First-principles data

r2SCAN+U run on CaIn2CrF6 (space group Pmmn) finished: net magnetic moment = 0.00 μB/formula unit
DFT-r2SCAN run on Sc6NiSi3 (space group Amm2) finished: net magnetic moment = 0.94 μB/formula unit